γ-Nb4N3 / SevenNet-0 (machine-learned potential) / unit cell volume (Z = 2): 170.9 Å³ / volume per atom: 12.21 Å³
NpCrOSe2 (space group C2/m) / r2SCAN / cell volume V: 368.2 Å³ / number of atoms in the cell: 20
Al2SnSe4 (space group Cccm) / r²SCAN+rVV10 / unit cell volume (Z = 4): 710.6 Å³
Ag3Ru5 (space group Amm2) / r2SCAN / conventional cell volume (Z = 2): 243.5 Å³ / volume per atom: 15.22 Å³
Bi3Sr4Li4Sb (space group I4mm) / r2SCAN / cell volume V (24 atoms): 696.5 Å³
Au4Li3 (space group Immm) / PET-MAD-S 1.6 (machine-learned potential) / conventional cell volume: 218.4 Å³ / number of atoms in the cell: 14
Pb5SSe3Te (space group I4mm) / LDA / unit-cell volume: 565.2 Å³ / number of formula units Z: 2
Co2AuLiO4 (space group C2/m) / RPBE / volume of the conventional unit cell (16 atoms): 176.5 Å³
CuAgAl2S2Te2 (space group P1) / HSE06 / volume of the unit cell (Z = 1): 193.1 Å³ / volume per atom: 24.14 Å³
Y4SeS2 (space group R-3m) / MACE-MPA-0 (machine-learned potential) / conventional cell volume (hexagonal axes): 510.3 Å³ / number of formula units Z: 3
GaHfGe (space group Imma) / HISS / volume of the unit cell (Z = 4): 210.5 Å³
K4Se3S (space group P3m1) / HSE06 / unit cell volume: 270.7 Å³ / number of formula units Z: 1
rock-salt GeS (space group Fm-3m) / r2SCAN / volume of the unit cell: 155.8 Å³ / number of atoms in the cell: 8 / volume per atom: 19.47 Å³
MgZn2Te3 (space group Imm2) / PET-OMAD-S (machine-learned potential) / conventional cell volume: 356.5 Å³ / number of atoms in the cell: 12
RaK4Cl6 (space group Cmcm) / r²SCAN+rVV10 / conventional cell volume (44 atoms): 1382 Å³
MnFr2I6 (space group Fm-3m) / r2SCAN / unit-cell volume (Z = 4): 1577 Å³